First-principles data

At the r²SCAN level, FeRhNi4 (space group Amm2, no. 38) shows a unit cell volume of 136.8 Å³ and a number of atoms in the cell of 12.
According to r²SCAN, Ca2SiN2 (space group Cmce, no. 64) has a unit-cell volume (40 atoms) of 605.2 Å³.